DFT results

## langasite-type La₃Ga₅HfO₁₄, CB electrons
r2SCAN with spin–orbit coupling results
peak thermoelectric power factor per relaxation time at 300 K: 2.7 ×10¹⁰ W/(m K² s)
peak thermoelectric power factor per relaxation time at 600 K: 7.4 ×10¹⁰ W/(m K² s)
peak thermoelectric power factor per relaxation time at 900 K: 13 ×10¹⁰ W/(m K² s)

## Al2GeO5 (Pnnm), electrons
HSE06 with spin–orbit coupling results
peak thermoelectric power factor per relaxation time at 900 K: 13 ×10¹⁰ W/(m K² s)

## orthorhombic BaZnS₂ (Pnma), CB electrons
r2SCAN with spin–orbit coupling results
peak thermoelectric power factor per relaxation time at 300 K: 3.4 ×10¹⁰ W/(m K² s)
peak thermoelectric power factor per relaxation time at 600 K: 13 ×10¹⁰ W/(m K² s)
peak thermoelectric power factor per relaxation time at 900 K: 25 ×10¹⁰ W/(m K² s)

## CaSn4Te5 (I4/mmm), holes
r2SCAN with spin–orbit coupling results
remark: The undoped crystal's own electrons and holes change the coefficient by 10 μV/K or more up to 10¹⁹ per cm³ at 600 K and up to 10¹⁹ at 900 K, and the second set's often at heavier doping and lower temperature too. Those values hang on the gap, and on giving electrons and holes the same relaxation time. r2SCAN usually makes a gap too narrow. HSE06 gives these bands a gap of 0.32 eV
maximum PF/τ at 300 K with a Seebeck coefficient of at least 100 μV/K in magnitude: 5.5 ×10¹⁰ W/(m K² s)
maximum PF/τ at 600 K with a Seebeck coefficient of at least 100 μV/K in magnitude: 42 ×10¹⁰ W/(m K² s)